Calculated properties

At the DFT (r2SCAN) level, K2CaZr(C2O4)4·8H2O (I-4) shows a powder d_eff of 0.39 pm/V, a d_max for E(2ω) ∥ E(ω) of 0.54 pm/V and a Miller's rule coefficient Δ of 0.142 pm/V.

At the DFT (r2SCAN) level, Na2CdSnS4 (#82) shows a powder d_eff of 7.80 pm/V, a d_max for E(2ω) ∥ E(ω) of 10.7 pm/V and a Miller's rule coefficient Δ of 0.230 pm/V.

According to DFT (r2SCAN), silver bismuth tungstate (#82) has a powder d_eff of 4.07 pm/V, a d_max for E(2ω) ∥ E(ω) of 5.56 pm/V and a Miller's rule coefficient Δ of 0.063 pm/V.

At the DFT (r2SCAN) level, Ba2MgBiSb (#36) shows a powder d_eff of 12.1 pm/V, a d_max for E(2ω) ∥ E(ω) of 20.9 pm/V and a Miller's rule coefficient Δ of 0.021 pm/V.

At the DFT (r2SCAN) level, Sr2LaNbN4 (#31) shows a powder d_eff of 8.87 pm/V, a d_max for E(2ω) ∥ E(ω) of 19.1 pm/V and a Miller's rule coefficient Δ of 0.095 pm/V.

According to DFT (r2SCAN), ScAl7N8 (#8) has a powder d_eff of 2.90 pm/V, a d_max for E(2ω) ∥ E(ω) of 4.36 pm/V and a Miller's rule coefficient Δ of 0.067 pm/V.